With HSE06 with r²SCAN's spin-orbit shift, we obtain for a TiNBr/In2Se3-tet heterobilayer (remark: unreliable, as it has next to no gap) a calculated Eg(In₂Se₃-tet) of 1.504 eV and a calculated Eg(TiNBr) of 1.597 eV. Calculations on a BiOI/ZrSe₂ heterobilayer with HSE06 with r²SCAN's spin-orbit shift yield a calculated Eg(ZrSe₂) of 1.08 eV and a calculated Eg(BiOI) of 2.01 eV. With HSE06 with r²SCAN's spin-orbit shift, we obtain for a BN/MgPSe₃ heterobilayer a calculated Eg(MgPSe₃) of 3.04 eV and a calculated Eg(BN) of 5.65 eV. With HSE06 with r²SCAN's spin-orbit shift, we obtain for Mo0.75W0.25Se2 on MoTe2 a calculated Eg(MoTe₂) of 1.37 eV and a calculated Eg(Mo₀.₇₅W₀.₂₅Se₂) of 1.78 eV.